Task: estimate the r2SCAN meta-GGA result for Hf3ZrPt12 [P4/mmm].
Answer: density of states at the Fermi level with spin-orbit coupling 0.05 per eV per atom and cohesive energy per atom with spin-orbit coupling (SOC) 6.45 eV per atom

Q: What does r2SCAN with spin–orbit coupling give for n-type carriers in KAg2SbS4 [I-42m] (remark: The undoped crystal's own electrons and holes change the coefficient by 10 μV/K or more up to 10¹⁸ per cm³ at 900 K, and the second set's often at heavier doping and lower temperature too. Those values hang on the gap, and on giving electrons and holes the same relaxation time. r2SCAN usually makes a gap too narrow. HSE06 gives these bands a gap of 1.28 eV)?
A: The thermopower at 300 K for a doping level of 1e+18 cm⁻³ is -325 μV/K, the thermopower at 300 K for a doping level of 1e+19 cm⁻³ is -146 μV/K and the thermopower at 300 K for a doping level of 1e+20 cm⁻³ is -40 μV/K.

Q: What does r2SCAN meta-GGA give for Au5Sn [Cmmm]?
A: The bare Drude plasma energy is 6.97 eV, the lowest unscreened intraband plasma energy over electric-field directions is 6.40 eV, the localised surface plasmon Q factor (−ε_1/ε_2) for 633 nm light is 1.2, the solar absorptance of an opaque sample is 24 %, the visible light transmittance of a 10 nm film is 30 % and the hyperbolic bandwidth is 0.00 eV.

Q: What does r2SCAN meta-GGA give for Lu4Ir7Ge6 [Im-3m]?
A: The imaginary part of the dielectric constant due to interband transitions at 0.5 eV is 16, the imaginary part of the dielectric constant due to interband transitions at 0.75 eV is 9.8, the imaginary part of the dielectric constant due to interband transitions at 1 eV is 9.8, the imaginary part of the dielectric constant due to interband transitions at 1.25 eV is 10, the imaginary part of the dielectric constant due to interband transitions at 1.5 eV is 12 and the imaginary part of the dielectric constant due to interband transitions at 2 eV is 16.

Task: estimate the r2SCAN meta-GGA result for LiCa3OsO6 [R-3c].
Answer: critical temperature for antiferromagnetic order 117 K, T_ord (mean field) 162 K, Weiss constant θ -193 K, magnon energy bandwidth 30 meV, largest spin-wave velocity 18 km s⁻¹ and minimum magnon velocity v_min 12 km s⁻¹

Q: What does r2SCAN meta-GGA give for MnFeZn4 [P4/mmm]?
A: The wavenumber of the lowest-lying optical phonon at the Brillouin zone centre (negative if imaginary) is 86.24 cm-1.

Q: What does r2SCAN meta-GGA give for scandium zirconate [P1]?
A: The static dielectric constant ε_0 is 24.9.

Q: What does HISS give for a substitutional arsenic impurity at the sulfur site (As_S) (site 4 of 4) in a sheet of WMo4S4Se6 (25% As doping) (remark: doubtful: the k-mesh, or the interpolation on it, may be too coarse)?
A: The calculated energy gap between occupied and unoccupied states is 0.000 eV.

Q: What does DFT-LDA give for YTiInAl [P4mm] (lattice fixed to that of YScInAl)?
A: The density of states within about 0.2 eV of the Fermi energy is 1.050 states/eV per atom, the Fermi velocity averaged over the Fermi surface is 2.182 10⁵ m/s, the spin polarization ratio near the Fermi energy is 14.17 % and the maximum atom-resolved spin moment is 0.489 μB.

Task: estimate the r2SCAN meta-GGA result for Y3RuAl3Sn2 [P-62m].
Answer: calculated band gap 0.00 eV

Task: estimate the GGA-PBEsol result for a neutral vacant platinum site (Va_Pt) (next to 1 Hf and 11 Pt) in HfPt8 [I4/mmm] (27 atoms/cell).
Answer: density of states within about 0.4 eV of the Fermi energy 0.846 states/eV per atom

Task: estimate the r2SCAN meta-GGA result for Rb2CaThO4 [P2/m].
Answer: calculated band gap 3.65 eV